Calculated properties

* Ti8GeBi2 (C2/m): r2SCAN meta-GGA resistivity times mean free path along worst axis 53.6 ×10⁻¹⁶ Ω m², spin polarisation of current -11 %
* ScSbNi2O6 (R3), -1.5% biaxial strain in the (11-20) plane: r2SCAN meta-GGA (remark: not the ground state) lowest optical phonon at the zone centre (negative if imaginary) 180.4 cm⁻¹
* SrIn$_2$Se$_4$ (I422): r2SCAN+rVV10 energy above hull 43 meV/atom, cohesive energy 3.74 eV/atom, density 5.20 g/cm³
* EuThSi$_2$O$_7$ (C2): r2SCAN meta-GGA electron mass (at 16° from c) 0.51 m_e, electron mass (along b) 0.62 m_e, electron mass (at 16° from the normal to the bc plane) 0.64 m_e
* HfZrInAl (P4mm): r2SCAN meta-GGA density of states within about 0.2 eV of the Fermi level 0.665 states/eV per atom, mean Fermi velocity 4.222 10⁵ m/s
* Cu$_2$InS$_3$ (Fdd2): r2SCAN meta-GGA mean Bader charge (Cu) 0.60 e, mean Bader charge (In) 1.31 e, mean Bader charge (S) -0.84 e
* Rb5Au3O2 (Pbam): r2SCAN+rVV10 hole mass (along c) 2.5 m_e, hole mass (along a) 4.0 m_e, hole mass (along b) 15 m_e
* melt-quenched amorphous germanium-tellurium-selenium (37 at.% Ge, 36 at.% Te and 27 at.% Se): r2SCAN+rVV10 (remark: a learned potential made the glass) density 4.978 g/cm³, Young's modulus 21.712 GPa, mean coordination 2.760, mean bond length 2.552 Å, formation energy -0.048 eV/atom
* Mg$_{30}$NiFeO$_{32}$ (P4/mmm), for T = 600 K: r2SCAN+U cubic forces at classical thermal displacements percent of harmonic 18, four phonon percent of heat carrying phonons scattering 7
* Eu2ScNbO7 (Imma): r2SCAN meta-GGA energy above hull 7 meV/atom, cohesive energy 6.48 eV/atom, density 6.44 g/cm³
* PtHg2 (P4/mmm): r2SCAN meta-GGA mean Bader basin volume (Pt) 19.3 Å³, mean Bader basin volume (Hg) 23.9 Å³
* TiCu5Zn2 (I4/mmm): r2SCAN meta-GGA colour CIELAB (L*) 78, colour CIELAB (a*) 1, colour CIELAB (b*) -5, colour CIELAB (C*) 5
* MgHfAs$_2$ (R$\bar{3}$m): DFT (PBEsol) bulk modulus 85 GPa
* C$_{14}$H$_{28}$MnN$_6$O$_4$S$_2$ (P$\bar{1}$): r2SCAN+rVV10 mean electron effective mass 5.20 electron masses
* nickel arsenide (10$\bar{1}$0) on a Sb$_2$AsS$_2$(20$\bar{1}$) substrate: r2SCAN+rVV10 (remark: this method failed a lab check: work of separation) work of separation 0.457 J/m²
* Sc$_8$C$_3$As$_2$ (C2/m): r2SCAN meta-GGA states at the Fermi level per eV per atom of its element (Sc 3d) 0.83, states at the Fermi level per eV per atom of its element (C 2p) 0.050, states at the Fermi level per eV per atom of its element (As 4s) 0.008, states at the Fermi level per eV per atom of its element (As 4p) 0.073
* NpSb2 (Cmce): PBEsol+SOC net magnetic moment 1.10 μB per atom
* SbSe$_2$ (C2/m), H at an interstitial site (H$_{\mathrm{i}}$): r2SCAN+rVV10, against HSE06's band edges formation energy of interstitial H⁺ at the valence-band top 1.01 eV
* RaPb$_5$S$_6$ (C2/m): r2SCAN with spin–orbit coupling r2SCAN gap with the coupling 0.89 eV
* Mg$_4$Ga$_2$N (I4$_1$/amd): r2SCAN meta-GGA nearest neighbours (Mg–N) 2.11 Å, nearest neighbours (Ga–Ga) 2.72 Å
* Cu$_6$SnWSe$_8$ (F$\bar{4}$3m): r2SCAN meta-GGA bulk over shear modulus 2.39, longitudinal sound speed 3.69 km/s, transverse sound speed 1.91 km/s, mean sound speed 2.14 km/s, Debye temperature 226 K, minimum lattice thermal conductivity 0.52 W/(m K)
* InGa2AlSb4 (P3m1): PET-MAD-S 1.6 (machine-learned potential) lowest optical phonon at the zone centre (negative if imaginary) 33.16 cm⁻¹, mean lattice thermal conductivity at 300 K 14.34 W/(m K), lattice thermal conductivity across the c axis at 300 K 16.63 W/(m K), lattice thermal conductivity along the c axis at 300 K 9.753 W/(m K), mean lattice thermal conductivity at 300 K with a single isotope of each element 14.51 W/(m K)
* Ir$_7$Si (Fm$\bar{3}$m): r2SCAN meta-GGA formation energy -0.10 eV per atom
* Ca$_2$CuAu (P2$_1$/m): r2SCAN meta-GGA plasma frequency 4.49 eV, rms Fermi velocity 5.82 ×10⁵ m/s, resistivity times mean free path 15.5 ×10⁻¹⁶ Ω m², lowest plasma frequency 3.70 eV, highest plasma frequency 5.54 eV, resistivity times mean free path along best axis 11.0 ×10⁻¹⁶ Ω m²